Calculated properties

At the PBEsol+DMFT level, trigonal TiAgAl3 (P3m1, no. 156) shows a Sommerfeld coefficient of 8.755 mJ/(mol K²). At the PBEsol+DMFT level, rhombohedral Ta4Mo (R-3m, no. 166) (uniaxially strained by +0.75% along [11-20]) shows a Sommerfeld coefficient of 12.265 mJ/(mol K²).